Computed values

- TiMnRh2 [Fm-3m]: r²SCAN modulus of rigidity (G) 84.7 GPa, tensile modulus 222 GPa, ν 0.31, density 8.94 g/cc, bulk modulus (K) 198 GPa, Ranganathan–Ostoja-Starzewski anisotropy index 0.23